Q: What does r2SCAN, harmonic give for hexagonal antiperovskite Ba3SbN (space group P63/mmc)?
A: The ratio of the lowest phonon gap's upper edge to its lower (1 if there is no gap) by r2SCAN is 1.25, the zero-point energy by r2SCAN is 22.8 meV per atom and the vibrational entropy at 298 K by r2SCAN is 227.0 J/(mol K).

Q: What does r2SCAN give for ScPSe (space group Pnma)?
A: The energy above hull is 71 meV/atom, the cohesive energy is 4.71 eV/atom, the states at Fermi level is 0.04 per eV per atom, the unenhanced Sommerfeld coefficient is 0.27 mJ/(mol K²) and the density is 4.66 g/cm³.

Task: estimate the first-order quasi-harmonic phonons in HSE06 (with r2SCAN's k-mesh correction) result for Sn7Be8SiAs16 (space group I-4).
Answer: mean linear thermal expansion at 300 K by HSE06 5.7 10⁻⁶/K, mean linear thermal expansion from 300 to 1000 K by HSE06 6.9 10⁻⁶/K, mean Grüneisen parameter at 300 K by HSE06 0.73, thermal pressure coefficient at 300 K by HSE06 1.19 MPa/K, Reuss bulk modulus at 300 K by HSE06 68.5 GPa and heat capacity at constant pressure at 300 K by HSE06 691 J/(mol K)

Q: What does r2SCAN+U give for CoAg6F12 (space group P-1)?
A: The isochoric heat capacity (50 K) is 148 J/(mol K), the isochoric heat capacity (100 K) is 279 J/(mol K), the isochoric heat capacity (200 K) is 395 J/(mol K), the isochoric heat capacity (298 K) is 433 J/(mol K), the isochoric heat capacity (600 K) is 464 J/(mol K) and the isochoric heat capacity (1000 K) is 469 J/(mol K).

Task: estimate the r2SCAN result for amorphous titanium-tungsten-boron (64 at.% Ti, 6 at.% W and 30 at.% B) (remark: a learned potential made the glass).
Answer: states at Fermi level 0.78 per eV per atom and bare Sommerfeld coefficient 2.2 ×10⁻⁴ k_B/K per atom

Q: What does PBEsol+DMFT give for GaIn2Ni3Co3Hf3 (space group Imm2)?
A: The electronic heat capacity coefficient γ is 49.67 mJ/(mol K²).

Task: estimate the PET-MAD, harmonic, on a structure that the potential relaxed and DFT didn't result for ScAg2YO4 (space group Pbcm).
Answer: ratio of the lowest phonon gap's upper edge to its lower (1 if there is no gap) by a learned potential 1, zero-point energy by a learned potential 54.9 meV per atom and vibrational entropy at 298 K by a learned potential 199.2 J/(mol K)

Q: What does r2SCAN+U give for MgMn2(BO3)2 (space group R-3)?
A: The vibrational entropy (50 K) is 8 J/(mol K), the vibrational entropy (100 K) is 37 J/(mol K), the vibrational entropy (200 K) is 110 J/(mol K), the vibrational entropy (298 K) is 174 J/(mol K), the vibrational entropy (600 K) is 321 J/(mol K) and the vibrational entropy (1000 K) is 449 J/(mol K).